Calculated properties

We ran HSE06 on a sulfur antisite on the zinc site in 6H-ZnS (site 2a at 0 0 0) and found that its free-to-bound emission linewidth at 300 K (hole capture in charge state -1) is 0.58 eV.